DFT results

PdF2-type NiF2 (Pa-3), temperature: 300 | r²SCAN | four-phonon (4ph) share of scattering among the phonons responsible for heat transport at 300 K from the Peierls–Boltzmann equation in r2SCAN: 4.8 % | phonon MFP at 50% of cumulative κL at 300 K from the Boltzmann transport equation with r2SCAN: 23.2 nm
Li2BaAsP (I4mm) | r2SCAN shifted to the HSE06 gap | RI at 589 nm (polarization ⊥ c): 3.18 | refractive index at 589 nm for light polarized along c: 4.31
CaMgCu2Ga2 (P-3m1) | r²SCAN | ħω_p: 5.83 eV | Fermi-surface rms average of vF: 8.20 ×10⁵ m/s | product of resistivity and mean free path: 12.7 ×10⁻¹⁶ Ω m² | smallest principal plasma frequency: 2.95 eV | ωp,max: 6.83 eV | resistivity scaling figure of merit ρλ for the best axis: 9.59 ×10⁻¹⁶ Ω m²
Y2PdZn2 (C2/m) | r²SCAN | ε2^inter(3 eV): 6.4 | ε2^inter(5 eV): 4.5
SnGeO4 (Pmmm), +3% uniaxial strain along [100] | HSE06 | calculated minimum direct band gap: 2.555 eV | strain energy Es: 10.32 meV per atom | uniaxial stress (tension positive): 10.09 GPa
Zr2Zn2InAl (P-6m2) | r²SCAN | 450 nm reflectance: 42 % | 550 nm reflectance: 46 % | 633 nm reflectance: 50 % | 650 nm reflectance: 50 %
YAuZn (Pnma) | r²SCAN | Bader volume averaged over Y sites: 15.7 Å^3 | Bader volume averaged over Au sites: 28.4 Å^3 | Bader volume averaged over Zn sites: 16.8 Å^3
NbIr (Pmma) | r²SCAN | N(EF) with SOC: 0.80 per eV per atom | cohesive energy including spin-orbit coupling: 6.95 eV/atom
Ba3Si4 (P42/mnm), (100) surface, ending in half a plane of Ba over Si, from the bulk band edges | r²SCAN (remark: The ionisation energy lies outside the usual range, so it may be wrong) | conduction band minimum below the vacuum level: 1.63 eV
Ama2 Sr2SnS4(010) on I4/mmm Ba2HfS4(001) | r2SCAN+rVV10 with HSE06 band edges | valence band offset ΔEv (positive if lower in Ba2HfS4): -0.55 eV | conduction band offset ΔEc (positive if lower in Ba2HfS4): 1.41 eV
K2Cd2TeSe2 (C2/m) | r2SCAN+rVV10 | effective hole mass parallel to b: 0.29 m_e | hole effective mass at 4° from the normal to the bc plane: 8.4 m_e | m* of holes at 4° from the c-axis: 17 m_e
Ce2CoRu (Pmmn) | r²SCAN | reflection dip wavelength λ_dip: 430 nm | reflectivity at the dip wavelength: 46 %